At the r2SCAN+rVV10 level, Cs2CdTe2 (Ibam) shows a unit cell volume (Z = 4) of 897.4 Å³.
According to r2SCAN+rVV10, Bi2SnSr2 (Cmc2_1) has a conventional cell volume (20 atoms) of 717.4 Å³.